antifluorite Na₂Te by HSE06 => conventional cell volume 385.7 Å³, number of atoms in the cell 12
Cs₄Si₂As₃P (space group Cm) by MACE-MPA-0 (machine-learned potential) => conventional cell volume 699.9 Å³, number of formula units Z 2
Pb4Se3Te (space group Imm2) by PBEsol => conventional cell volume 585.8 Å³, number of formula units Z 2
HfFeAl₅ (space group P4/mmm) by r2SCAN => conventional cell volume (Z = 1) 111.7 Å³
CmVO₃ (space group Pnma) by r²SCAN+U => conventional cell volume 236.6 Å³, number of atoms in the cell 20
Zr2Ni2Ga (space group Cmmm) by SevenNet-l3i5 (machine-learned potential) => conventional cell volume 162.6 Å³, number of atoms in the cell 10
ordered Tc₂Ge₀.₅Si₀.₅ (space group P4/mmm) by PBEsol => conventional cell volume (6 atoms) 80.46 Å³
Ta₂V₂Si₄AsP₃ (space group I4mm) by GAM => conventional cell volume 318.4 Å³, number of formula units Z 2, volume per atom 13.27 Å³
Ca₂GeP₂ (space group Cmc2₁) by PET-MAD-S 1.6 (machine-learned potential) => conventional cell volume 450.7 Å³, number of formula units Z 4
rutile GeO2 (space group P42/mnm) by PET-OMat-S (machine-learned potential) => conventional cell volume 58.55 Å³, number of atoms in the cell 6, volume per atom 9.758 Å³
ordered Mg₀.₈Zn₀.₂O (space group R-3m) by PBE => conventional cell volume (hexagonal axes) 291.1 Å³, number of atoms in the cell 30
TiNiGeSi (space group Pmn2₁) by PBEsol => conventional cell volume (Z = 2) 107.4 Å³
ordered Zr₀.₅Ti₀.₅PtCuIn (space group P-4m2) by HSE06 => conventional cell volume 132.2 Å³, number of atoms in the cell 8
rutile HfO₂ (space group P4₂/mnm) by PBEsol => conventional cell volume 74.02 Å³, number of formula units Z 2
SrSeF₆ (space group C2/m) by r2SCAN => conventional cell volume (Z = 2) 298.6 Å³
wollastonite (CaSiO₃) (space group P-1) by HSE06 => conventional cell volume 399.9 Å³, number of atoms in the cell 30
RaB₂O₄ (space group Pbcn) by r²SCAN+rVV10 => conventional cell volume (Z = 4) 413.6 Å³
Ca2BiZnO5 (space group Cmc21) by r2SCAN => conventional cell volume (Z = 4) 495.7 Å³, volume per atom 13.77 Å³
Rb₂InVF₆ (space group P-1) by PBE+U => conventional cell volume 192.5 Å³, number of formula units Z 1
InTe₃ (space group R3m) by PBEsol => conventional cell volume (hexagonal axes, 12 atoms) 352.0 Å³
Au₂Sb (space group Fm-3m) by SevenNet-l3i5 (machine-learned potential) => conventional cell volume (12 atoms) 291.3 Å³
MgTi₂B₆ (space group P6/mmm) by PBEsol => conventional cell volume 77.90 Å³, number of atoms in the cell 9
K₂FeF₅ (space group C2/m) by r²SCAN+U => conventional cell volume (Z = 4) 476.2 Å³, volume per atom 14.88 Å³
YNi₂Si₂ (space group I4/mmm) by r2SCAN => conventional cell volume (10 atoms) 147.9 Å³